Calculated properties

Calculations on Zr2Co3 in Fdd2 with r2SCAN yield a volume of the conventional unit cell (Z = 8) of 610.0 Å³ and a volume per atom of 15.25 Å³.
With PET-OMat-S (machine-learned potential), we obtain for Rh4Ir2In2BC in I4/mmm a volume of the unit cell (20 atoms) of 283.8 Å³ and a volume per atom of 14.19 Å³.
With HSE06+D3, we obtain for C7Cl5N in Pc a unit cell volume (26 atoms) of 512.0 Å³.
Calculations on InMg5 in P4/mmm with PET-OMAD-S (machine-learned potential) yield a volume of the conventional unit cell (Z = 1) of 135.3 Å³ and a volume per atom of 22.54 Å³.
With r2SCAN, we obtain for RuPt in P4/nmm a volume of the unit cell (4 atoms) of 57.57 Å³.
Calculations on CrVO4 in I41md with HSE06 yield a cell volume V (24 atoms) of 233.0 Å³.
Calculations on Ni2ZrS4 in P63/mmc with r2SCAN+rVV10 yield a conventional cell volume of 243.7 Å³ and a number of atoms in the cell of 14.
Calculations on Mo3Rh2Cu3 in P-4m2 with r2SCAN yield a cell volume of 109.7 Å³ and a number of atoms in the cell of 8.
With PBEsol, we obtain for Cs2SiTe3 in C2/m a cell volume V of 1043 Å³ and a number of atoms in the cell of 24.
Calculations on TaNiPd2 in I4/mmm with r2SCAN yield a volume of the unit cell of 113.6 Å³ and a number of atoms in the cell of 8.
Calculations on Li3SI in R3 with r2SCAN+D4 yield a volume of the conventional unit cell (hexagonal axes, 15 atoms) of 314.3 Å³.
Calculations on TaNi in P4/mmm with LDA yield a conventional cell volume (Z = 1) of 26.94 Å³ and a volume per atom of 13.47 Å³.
With rVV10, we obtain for Hf2Se4I3Br in P1 a volume of the conventional unit cell of 314.8 Å³ and a number of atoms in the cell of 10.
Calculations on LiNb2O5 in Cmcm with r2SCAN yield a cell volume V of 400.6 Å³ and a number of atoms in the cell of 32.
Calculations on TaIr2Au in Immm with MACE-MPA-0 (machine-learned potential) yield a cell volume of 125.7 Å³ and a number of formula units Z of 2.
Calculations on MgBe4S2Se3 in Imm2 with rVV10 yield a unit cell volume (20 atoms) of 359.4 Å³.
With PBEsol, we obtain for SnGe in P3m1 a conventional cell volume of 173.9 Å³, a number of formula units Z of 3 and a volume per atom of 28.98 Å³.
With r2SCAN+U, we obtain for ZnMnO(PO4) in C2/c a volume of the conventional unit cell (32 atoms) of 361.3 Å³.
Calculations on fluorite-type SrCl2 in Fm-3m with r2SCAN yield a cell volume V (12 atoms) of 342.0 Å³.
With PBEsol, we obtain for Y6NiSiGe in P-6 a conventional cell volume of 214.2 Å³, a number of formula units Z of 1 and a volume per atom of 23.80 Å³.
With PBEsol, we obtain for YIn5Bi2O14 in C2/m a unit cell volume of 569.3 Å³ and a number of formula units Z of 2.
Calculations on ZrTiInN in P63mc with r2SCAN yield a cell volume (Z = 2) of 127.0 Å³.
With r2SCAN, we obtain for Sc2IrPd in Fm-3m a volume of the unit cell (Z = 4) of 274.4 Å³.
Calculations on NiRuO2(OH)2 in Fdd2 with r2SCAN+U yield a cell volume (Z = 8) of 527.4 Å³.